Simulation summary

Calculations on Y5Rh3 in P63/mcm with r2SCAN meta-GGA yield a unit cell volume (16 atoms) of 372.5 Å³ and a volume per atom of 23.28 Å³.
With r2SCAN meta-GGA, we obtain for Y3Rh2Si3 in Cmcm a cell volume V (32 atoms) of 611.8 Å³.
Calculations on TaV2N3 in P4/mmm with MACE-MPA-0 (machine-learned potential) yield a unit cell volume (Z = 1) of 66.66 Å³ and a volume per atom of 11.11 Å³.
Calculations on MgTi2W in P4/mmm with LAK yield a cell volume of 73.06 Å³ and a number of formula units Z of 1.
Calculations on thorium diarsenide (ThAs2) in P21/m with r2SCAN meta-GGA yield a volume of the conventional unit cell (6 atoms) of 147.2 Å³.
With r2SCAN meta-GGA, we obtain for Cs2Ti3O7 in P-421m a conventional cell volume (24 atoms) of 473.5 Å³ and a volume per atom of 19.73 Å³.
Calculations on InGaNAs in Pmm2 with PET-OMat-S (machine-learned potential) yield a cell volume (4 atoms) of 77.87 Å³.
With r2SCAN meta-GGA, we obtain for Zn2SnGeO6 in R3 a conventional cell volume (hexagonal axes, 30 atoms) of 318.4 Å³.
With r2SCAN meta-GGA, we obtain for BaCu4O5 in Pmma a unit cell volume of 297.2 Å³ and a number of formula units Z of 2.
With r2SCAN meta-GGA, we obtain for Rb2ThIrO6 in R3 a unit cell volume (hexagonal axes, Z = 3) of 547.2 Å³.
With r2SCAN+rVV10, we obtain for SnC2O4 in C2/c a cell volume V (Z = 4) of 373.2 Å³.
With GGA-PBE, we obtain for Mg4O(SO4)3 in I-43m a conventional cell volume of 511.2 Å³, a number of formula units Z of 2 and a volume per atom of 12.78 Å³.
With r2SCAN meta-GGA, we obtain for HfO2 in Pa-3 (remark: doubtful: two programs disagree under PBEsol) a unit cell volume of 135.5 Å³ and a number of formula units Z of 4.
Calculations on LaTlSTe in R3m with PET-OMat-S (machine-learned potential) yield a unit cell volume (hexagonal axes) of 410.3 Å³ and a number of formula units Z of 3.
With PET-OMat-S (machine-learned potential), we obtain for Ba4Zn3Al in Pmm2 a unit cell volume (8 atoms) of 289.0 Å³.
With r2SCAN meta-GGA, we obtain for CoBe3 in P4/mmm a unit-cell volume (4 atoms) of 33.20 Å³ and a volume per atom of 8.300 Å³.
With r2SCAN meta-GGA, we obtain for Ba3CaMg2 in P4/mmm a unit cell volume of 277.8 Å³ and a number of formula units Z of 1.
With optB86b-vdW, we obtain for rock-salt PbTe in Fm-3m a cell volume (Z = 4) of 275.3 Å³.
Calculations on LaDyNi4Ga2 in P-6m2 with r2SCAN meta-GGA yield a cell volume (8 atoms) of 137.7 Å³.
With r2SCAN meta-GGA, we obtain for Mn2PtAl in Pmn21 a unit-cell volume of 114.8 Å³ and a number of atoms in the cell of 8.
Calculations on HgTe in P3221 with r2SCAN meta-GGA yield a unit cell volume of 196.0 Å³ and a number of formula units Z of 3.
Calculations on InGaS3 in R3m with PET-OMAD-S+D3(BJ) (machine-learned potential) yield a unit cell volume (hexagonal axes) of 288.1 Å³, a number of atoms in the cell of 15 and a volume per atom of 19.21 Å³.
Calculations on Na2CdGe2Se6 in Cc with r2SCAN meta-GGA yield a unit cell volume of 1230 Å³, a number of atoms in the cell of 44 and a volume per atom of 27.95 Å³.
With GGA-PBE, we obtain for Mg3ZnO4 in C2/m a unit-cell volume of 155.7 Å³ and a number of atoms in the cell of 16.